Q: What does r2SCAN + spin-orbit coupling give for negative charge carriers (e⁻) in tetragonal Ba2Sr2Bi2S (I4/mmm) (remark: The undoped crystal's own electrons and holes change the coefficient by 10 μV/K or more up to 10¹⁸ per cm³ at 600 K and up to 10¹⁹ at 900 K, and the second set's often at heavier doping and lower temperature too. Those values hang on the gap, and on giving electrons and holes the same relaxation time. r2SCAN usually makes a gap too narrow)?
A: The highest power factor over relaxation time (300 K) is 2.6 ×10¹⁰ W/(m K² s), the highest power factor over relaxation time (600 K) is 8.9 ×10¹⁰ W/(m K² s) and the highest power factor over relaxation time (900 K) is 22 ×10¹⁰ W/(m K² s).

Task: estimate the HSE06 result for holes in DyRh3C (Pm-3m).
Answer: highest power factor over relaxation time (300 K) 2.6 ×10¹⁰ W/(m K² s), highest power factor over relaxation time (600 K) 10 ×10¹⁰ W/(m K² s) and highest power factor over relaxation time (900 K) 21 ×10¹⁰ W/(m K² s)

Task: estimate the r2SCAN + spin-orbit coupling result for negative charge carriers (e⁻) in triclinic BaAl2(P2O7)2 (P-1).
Answer: highest power factor over relaxation time (300 K) 3.2 ×10¹⁰ W/(m K² s), highest power factor over relaxation time (600 K) 8.0 ×10¹⁰ W/(m K² s) and highest power factor over relaxation time (900 K) 12 ×10¹⁰ W/(m K² s)

Q: What does r2SCAN + spin-orbit coupling give for positive charge carriers (holes) in rosiaite (lead metaantimonate)?
A: The highest power factor over relaxation time (with a coefficient of at least 100 microvolt per K, 600 K) is 25 ×10¹⁰ W/(m K² s).